Simulation summary

[r2SCAN+rVV10] monoclinic Sr4AsPBr2 [P2/m], 600 K: phonon frequency at which cumulative κ_lat reaches 50% of the total = 50 cm⁻¹, phonon frequency at which cumulative κ_lat reaches 90% of the total = 123 cm⁻¹
[r2SCAN+rVV10] monoclinic InSbS [Cm], 600 K: phonon frequency at which cumulative κ_lat reaches 50% of the total = 32 cm⁻¹, phonon frequency at which cumulative κ_lat reaches 90% of the total = 74 cm⁻¹
[DFT (r2SCAN)] orthorhombic Ag2GaSbS4 [Pmn21], 300 K: phonon frequency at which cumulative κ_lat reaches 50% of the total = 24 cm⁻¹, phonon frequency at which cumulative κ_lat reaches 90% of the total = 83 cm⁻¹
[DFT (r2SCAN)] monoclinic Cu2Al2TeS3 [C2], 300 K: phonon frequency at which cumulative κ_lat reaches 50% of the total = 34 cm⁻¹, phonon frequency at which cumulative κ_lat reaches 90% of the total = 60 cm⁻¹
[r2SCAN+U] monoclinic LuWO4 [P2/c], 600 K: phonon frequency at which cumulative κ_lat reaches 50% of the total = 61 cm⁻¹, phonon frequency at which cumulative κ_lat reaches 90% of the total = 345 cm⁻¹
[r2SCAN+rVV10] orthorhombic CrSBr [Pmmn], 600 K: phonon frequency at which cumulative κ_lat reaches 50% of the total = 85 cm⁻¹, phonon frequency at which cumulative κ_lat reaches 90% of the total = 205 cm⁻¹
[r2SCAN+rVV10] stibioclaudetite (SbAsO3) [P21/c], at 300 K: phonon frequency at which cumulative κ_lat reaches 50% of the total = 46 cm⁻¹, phonon frequency at which cumulative κ_lat reaches 90% of the total = 190 cm⁻¹
[r2SCAN+rVV10] rhombohedral SrCaTeSe [R3m], 600 K: phonon frequency at which cumulative κ_lat reaches 50% of the total = 57 cm⁻¹, phonon frequency at which cumulative κ_lat reaches 90% of the total = 110 cm⁻¹
[DFT (r2SCAN)] orthorhombic ordered Mg0.75Hg0.25O [Cmmm], 300 K: phonon frequency at which cumulative κ_lat reaches 50% of the total = 100 cm⁻¹, phonon frequency at which cumulative κ_lat reaches 90% of the total = 370 cm⁻¹
[DFT (r2SCAN)] monoclinic Y2TeO6 [P21/c], 300 K: phonon frequency at which cumulative κ_lat reaches 50% of the total = 55 cm⁻¹, phonon frequency at which cumulative κ_lat reaches 90% of the total = 180 cm⁻¹
[DFT (r2SCAN)] cubic Li3AlN2 [Ia-3], 600 K: phonon frequency at which cumulative κ_lat reaches 50% of the total = 119 cm⁻¹, phonon frequency at which cumulative κ_lat reaches 90% of the total = 355 cm⁻¹
[r2SCAN+rVV10] monoclinic Ba2SrAl2As4 [C2/m], 300 K: phonon frequency at which cumulative κ_lat reaches 50% of the total = 44 cm⁻¹, phonon frequency at which cumulative κ_lat reaches 90% of the total = 118 cm⁻¹
[DFT (r2SCAN)] paratellurite (TeO2), 600 K: phonon frequency at which cumulative κ_lat reaches 50% of the total = 51 cm⁻¹, phonon frequency at which cumulative κ_lat reaches 90% of the total = 294 cm⁻¹
[DFT (r2SCAN)] Cu2ZnSiS4 [Pmn21], at 300 K: phonon frequency at which cumulative κ_lat reaches 50% of the total = 40 cm⁻¹, phonon frequency at which cumulative κ_lat reaches 90% of the total = 63 cm⁻¹
[r2SCAN+rVV10] monoclinic Sr5CaTe6 [C2/m], 600 K: phonon frequency at which cumulative κ_lat reaches 50% of the total = 50 cm⁻¹, phonon frequency at which cumulative κ_lat reaches 90% of the total = 87 cm⁻¹
[DFT (r2SCAN)] hexagonal NaNd3GeS7 [P63], 600 K: phonon frequency at which cumulative κ_lat reaches 50% of the total = 38 cm⁻¹, phonon frequency at which cumulative κ_lat reaches 90% of the total = 92 cm⁻¹